DFT results

Within r²SCAN, the iridium nickel antimonide IrNi₂Sb₆ (space group #162) is found to have a unit-cell volume of 194.3 Å³ and a number of formula units Z of 1. the iron aluminum gallium germanide Fe₆AlGaGe₄ (space group #71) was studied in GGA-PBEsol, where its unit-cell volume equals 333.3 Å³ and its number of formula units Z equals 2. the indium tin bismuth antimonide In₄Sn₄Bi₃Sb (space group #215) was studied in r²SCAN, where its unit-cell volume equals 400.0 Å³, its number of atoms in the cell equals 12 and its volume per atom equals 33.34 Å³. Pd5Se2 (space group C2/c) was studied in r²SCAN, where its unit-cell volume (28 atoms) equals 459.8 Å³ and its volume per atom equals 16.42 Å³. Within r²SCAN, the copper rhenium oxide CuReO₄ (space group #62) is found to have a unit-cell volume of 333.4 Å³ and a number of formula units Z of 4. Within r²SCAN+U, the magnesium scandium vanadium oxide MgSc₂VO₆ (space group #1) is found to have a unit-cell volume of 107.7 Å³ and a number of atoms in the cell of 10. Within r²SCAN, Li₁₀N₃Br (space group #187) is found to have a unit-cell volume of 180.6 Å³ and a number of formula units Z of 1. Mg3SbP (space group C2/m) was studied in HSE06+D3, where its unit-cell volume equals 472.6 Å³ and its number of atoms in the cell equals 20.